With r²SCAN+D3(BJ), we obtain for GeSeS (#115) a cell volume of 143.0 Å³ and a number of formula units Z of 2.
With DFT-r2SCAN, we obtain for Ni3RhSi4 (#6) a unit-cell volume of 99.60 Å³ and a number of formula units Z of 1.
With PET-OMat-S (machine-learned potential), we obtain for ZrNi2P2 (I4/mmm) a cell volume V (10 atoms) of 130.8 Å³.
With PET-OMAD-S (machine-learned potential), we obtain for w-BN (#186) a unit cell volume of 23.50 Å³ and a number of formula units Z of 2.
With DFT-PBEsol, we obtain for cubic Pt3Al a cell volume V of 58.14 Å³ and a number of formula units Z of 1.
Calculations on Mo2N (P-3m1) with DFT-PBE yield a unit-cell volume (3 atoms) of 36.90 Å³ and a volume per atom of 12.30 Å³.
With r²SCAN+rVV10, we obtain for Rb2CuFeCl6 (#225) a volume of the unit cell (40 atoms) of 932.4 Å³.
With SevenNet-l3i5 (machine-learned potential), we obtain for Cd5S4Se (#12) a unit-cell volume of 429.4 Å³ and a number of atoms in the cell of 20.
Calculations on Pr2IrSi3 (#191) with DFT-r2SCAN yield a unit cell volume of 253.8 Å³, a number of formula units Z of 2 and a volume per atom of 21.15 Å³.
With AM05, we obtain for Ag2TaSbO6 (#148) a unit cell volume (hexagonal axes, 30 atoms) of 363.3 Å³.
With DFT-r2SCAN, we obtain for Co3Pt (I4/mmm) a volume of the conventional unit cell of 291.1 Å³, a number of formula units Z of 6 and a volume per atom of 12.13 Å³.
Calculations on Pt2Mo-type VNi2 with DFT-PBEsol yield a cell volume (6 atoms) of 65.93 Å³ and a volume per atom of 10.99 Å³.
With DFT-HSE06, we obtain for Ta2Ti2Cu3 (#156) a cell volume of 104.5 Å³ and a number of atoms in the cell of 7.
With DFT-r2SCAN, we obtain for Zr2AgAl3 (#166) a cell volume V (hexagonal axes, Z = 3) of 322.0 Å³.
With DFT-PBEsol, we obtain for CsKSn2Cl6 (P4/mmm) a unit cell volume of 331.7 Å³ and a number of formula units Z of 1.
With DFT-r2SCAN, we obtain for WRh2 (#71) a unit cell volume of 86.04 Å³ and a number of atoms in the cell of 6.